crystal & symmetry & functional & vibrationally corrected r²SCAN+U equilibrium volume at room temperature [Å^3/atom] \\
\hline
Cu3Ge2Nb2O12 & Pn-3 & r²SCAN+U, at 300 K with vibrations & 10.51 \\